formula & space group & functional & wavenumber of the lowest-lying optical phonon at the Brillouin zone centre (negative if imaginary) [1/cm] & mean linear thermal expansivity at 300 K [ppm/°C] & Gruneisen gamma at 300 K & Cp at 300 K [J/(mol K)] & standard entropy at 298.15 K [J/(mol K)] \\
\hline
ordered GaP0.5As0.25Sb0.25 & I-4, no. 82 & PET-OMAD-S (machine-learned potential) & 77.49 & 6.809 & 0.803 & 45.78 & 62.24 \\